Calculated properties

lithium iron phosphate hydroxide (LiFe(PO4)(OH)) (P-1)
functional: G0W0 from r2SCAN
smallest same-spin direct gap from G0W0 on top of r²SCAN: 4.16 eV
exchange splitting of the conduction band minimum from G0W0 on top of r2SCAN: 0.00 eV
QP gap Eg from r2SCAN-based G0W0: 4.13 eV
spin splitting ΔE_VBM (G₀W₀/r²SCAN): 0.00 eV